Simulation summary

tetragonal Hf2ZrNb in P4/mmm by DFT-r2SCAN → average volume per atom 21.4 Å³/atom
hexagonal Zn3N2 in P63/mmc by DFT (LDA) → average volume per atom 11.2 Å³/atom